Computed values

Compound	Symmetry	Case	Theory	Remark	(-1/0) level relative to the valence band maximum [eV]	(-1/0) level's depth below the conduction band minimum [eV]
Mg2Al4Si5O18	Cccm	Al on Si's site, site 4a at 0 0 0.25	r²SCAN with HSE06 band edges	further charges may be stable	2.27	4.45